Simulation summary

tetragonal Y2MoO6 (P4_2/mnm, #136)
functional: r2SCAN
electron effective mass: 2.50 m0

tetragonal PtTiO4 (I4_1md, #109)
functional: HSE06
theoretical smallest direct band-gap energy E_g,dir: 2.36 eV